Simulation summary

## HfS2 (Pbca)
DFT-HSE06 results
theoretical electronic band gap: 2.1 eV
experimental value: HfS2 (P-3m1): band gap = 1.96 eV